With r2SCAN, we obtain for pyrochlore-type Zr2La2O7 a net moment of 0.00 μB/formula unit.

Calculations on orthorhombic FeFr3Cl5 (space group Cmcm, No. 63) with r2SCAN+U+rVV10 yield a total magnetic moment of 0.00 μB/formula unit.